Simulation summary

LaMn₂Ge₂N (Cmmm); DFT-r2SCAN; total magnetic moment per formula unit: 0.00 μB